r²SCAN+D3(BJ) gives AsP₃ [No. 160] (-2.25% biaxial strain in (0001), no Poisson relaxation) (remark: doubtful) an E(ε) − E(0) of 13.23 meV/atom. GGA-PBEsol gives wurtzite BP [P63mc] (+3% uniaxial strain along [11-20]) an E(ε) − E(0) of 12.18 meV/atom and a stress along the uniaxial loading direction (positive for tension) of 11.13 GPa. EAM (force field) gives TaPt3 [Pm-3m] (-1% biaxial strain in the (110) plane) an E(ε) − E(0) of 1.853 meV/atom and an average of the two in-plane principal stresses (tension taken as positive) of -1.854 GPa. PET-OMat-S (machine-learned potential) predicts that hexagonal Pd₂Ge (under biaxial strain of -1% in the (0001) plane) has an E(ε) − E(0) of 0.453 meV/atom and an average of the two in-plane principal stresses (tension taken as positive) of -0.464 GPa.